Task: estimate the r2SCAN+rVV10 result for rhombohedral Na3ZnIn3Cl8 in R-3m, No. 166.
Answer: distance to the convex hull 67 meV per atom, cohesive energy Ec 3.05 eV per atom and mass density 3.17 g/cc